We ran HSE06 hybrid DFT on OsBr5Cl (space group P-1) and found that its calculated min. direct gap is 0.79 eV.

When BiSr4AsO (space group I4mm) is calculated with HSE06 hybrid DFT, the calculated min. direct gap is 1.71 eV.

We ran HSE06 hybrid DFT on Zn4Mg5O9 (space group C2/m) and found that its calculated min. direct gap is 4.58 eV.

We ran r2SCAN meta-GGA on AgRb2F5 (space group P4/mmm) and found that its calculated min. direct gap is 0.53 eV.

We ran HSE06 hybrid DFT on Ga2CuAsTe2 (space group I-4m2) and found that its calculated min. direct gap is 0.94 eV.

We ran HSE06 hybrid DFT on TiGaBa2Te5 (space group Cmc21) and found that its calculated min. direct gap is 1.13 eV and its calculated band gap including spin-orbit coupling is 1.14 eV.

When Al4La2Sr6O15 (space group C2) is calculated with HSE06 hybrid DFT, the calculated min. direct gap is 5.56 eV, the density ρ is 4.62 g/cm³ and the formation energy with respect to competing phases is 39 meV/atom.

We ran HSE06 hybrid DFT on half-Heusler PtScSb and found that its calculated min. direct gap is 1.31 eV, its calculated band gap including spin-orbit coupling is 0.78 eV and its calculated lowest direct energy gap with spin–orbit effects is 1.12 eV.

We ran HSE06 hybrid DFT on La2CaS4 (space group I-42d) and found that its calculated min. direct gap is 3.09 eV and its calculated band gap including spin-orbit coupling is 3.05 eV. In experiments on La2CaS4 (Th3P4 type, I-43d), the band gap is 2.7 eV (powder).

We ran HSE06 hybrid DFT on Cd4LiF10 (space group C2/m) and found that its calculated min. direct gap is 3.52 eV.

When C14H20ClIrN2S (space group P-1) is calculated with HSE06 hybrid DFT, the calculated min. direct gap is 3.09 eV, the calculated band gap including spin-orbit coupling is 2.95 eV and the calculated lowest direct energy gap with spin–orbit effects is 2.98 eV.

When AlBe3H9 (space group Cc) is calculated with HSE06 hybrid DFT, the calculated min. direct gap is 5.41 eV and the calculated band gap including spin-orbit coupling is 5.31 eV.

We ran HSE06 hybrid DFT on SiAsS (space group Pnna) and found that its calculated min. direct gap is 3.22 eV and its calculated band gap including spin-orbit coupling is 2.98 eV.

When C13H9N5O2 (space group P-1) is calculated with HSE06 hybrid DFT, the calculated min. direct gap is 3.00 eV and the calculated band gap including spin-orbit coupling is 2.94 eV.

We ran HSE06 hybrid DFT on ZnBa2N2 (space group I4/mmm) and found that its calculated min. direct gap is 1.34 eV and its calculated band gap including spin-orbit coupling is 1.21 eV.

We ran GW (G0W0 from r²SCAN) on 2H-AlN and found that its calculated min. direct gap is 6.36 eV, its QP renormalization factor Z_VBM is 0.80 and its Z_CBM is 0.83. In experiments on it, the band gap is 6.23 eV (wurtzite, direct).